DFT results

Q: What does DD-RSH-CAM give for Ga substituting for In (site 1 of 5) in In5AlP2As4 in P1 (1 in 15)?
A: The calculated widest gap in the density of states around EF is 1.036 eV and the calculated HOMO-LUMO energy gap ΔEHL is 1.036 eV.

Q: What does DFT-PBEsol give for a P atom occupying a S lattice site (site 5 of 7) in Cd2S7Zn5 in R3m (1 in 21)?
A: The calculated widest gap in the density of states around EF is 1.318 eV and the calculated HOMO-LUMO energy gap ΔEHL is 0.000 eV.